First-principles data

crystal & space group & theory & result \\
\hline
epsilon-FeO(OH) & - & DFT (r2SCAN) & unit cell volume 65.92 Å³; number of formula units Z 2; volume per atom 8.240 Å³ \\
SrNiSn₃ & I4mm & hybrid DFT (HSE06) & unit cell volume 244.1 Å³; number of atoms in the cell 10 \\